crystal  space group  system  method  remark  result
β-calcium tetraborate  -  -  r2SCAN  -  electron effective mass m* 2.20 mₑ
C12 O12 Ru4 S4  I-43m  -  r2SCAN+rVV10  doubtful  electron effective mass m* 3.47 mₑ
Co3(P2O7)2  P21/c  -  r2SCAN+U  -  Co 3d orbital occupancy per atom 6.9; occupied Co 3d band center relative to the valence band maximum -4.34 eV; P 3p orbital occupancy per atom 1.1; occupied P 3p band center relative to the valence band maximum -6.16 eV; O 2p orbital occupancy per atom 5.0; occupied O 2p band center relative to the valence band maximum -3.80 eV
Al2 Ga1 P2 Sb1  I-4m2  ε_[001] = -1.2%, uniaxial  PET-MAD-S 1.6+D3(BJ) (machine-learned potential)  -  average volume per atom 23 Å³/atom
Ba2ZnGe2OS6  P-421m  -  r2SCAN  signs depend on the cell's orientation  piezoelectric charge coefficient d14 -8.3 pC/N; piezoelectric charge coefficient d36 -3.4 pC/N
DyAsS  Pnma  -  r2SCAN with spin–orbit coupling  The undoped crystal's own electrons and holes change the coefficient by 10 μV/K or more up to 10¹⁹ per cm³ at 300 K, up to 10¹⁹ at 600 K and up to 10²⁰ at 900 K, and the second set's often at heavier doping and lower temperature too. Those values, of which some even have their sign reversed, hang on the gap, and on giving electrons and holes the same relaxation time. r2SCAN usually makes a gap too narrow. In the DFT code and without spin-orbit coupling, HSE06 gives these bands a gap of 0.03 eV  intrinsic conductivity per unit relaxation time (σ/τ) at T = 300 K 2.2 ×10¹⁸ per Ω m s; intrinsic conductivity per unit relaxation time (σ/τ) at T = 600 K 8.9 ×10¹⁸ per Ω m s; intrinsic conductivity per unit relaxation time (σ/τ) at T = 900 K 16 ×10¹⁸ per Ω m s
zirconium nitride (Zr5N2)  C2/c  compare: elements  RPBE  -  RPBE equilibrium volume 17.67 Å³/atom; RPBE formation energy -0.947 eV/atom
barium lead telluride (BaPb2Te3)  Immm  -  r2SCAN shifted to the HSE06 gap with spin–orbit coupling  -  real part of the refractive index for E ∥ a at 589 nm 4.64; n (E ∥ b, λ = 589 nm) 4.81; n (E ∥ c, λ = 589 nm) 4.97
MgLaCu2  -  (10-10) film, about 8 Å thick  HSE03  -  N(E) within ~0.2 eV of EF 0.634 states/eV per atom
Ge1 Ir1 Se1  P21  O on the Se site (O_Se), Wyck. 2a, frac. coords. 0.34 0.26 0.94, most defect-favoring growth limit  r2SCAN with HSE06 band edges  -  formation energy (charge 0, Fermi level at VBM) 1.94 eV; formation energy (charge -1, Fermi level at VBM) 3.12 eV; formation energy (charge -2, Fermi level at VBM) 4.32 eV
CaLaRu4Ge4  P4/mmm  on the lattice of CaLaCo4Ge4  PBEsol  -  mean nearest-neighbour distance 2.515 Å; mean distance d_avg of the 4 nearest atoms from the Ru site 2.378 Å
TiAgZn4  P6/mmm  -  r2SCAN  -  ε′(633 nm) 1.6; imaginary part of the dielectric function at 633 nm 14